{"formula": "GaInS₃", "sg": "Ama2", "xc": "HSE06+D3", "cell volume [Å³]": 447.4, "number of formula units Z": 4}
{"formula": "CaMgTe2Se8", "sg": "I-4", "xc": "DFT-PBEsol", "conventional cell volume [Å³]": 613.9, "number of atoms in the cell": 24}
{"formula": "LuBiTe3", "sg": "R3m", "xc": "r2SCAN+rVV10", "volume of the conventional unit cell (hexagonal axes) [Å³]": 504.5, "number of formula units Z": 3}
{"formula": "N₂OSiTi", "sg": "P2₁", "xc": "DFT-PBE", "conventional cell volume (10 atoms) [Å³]": 143.9}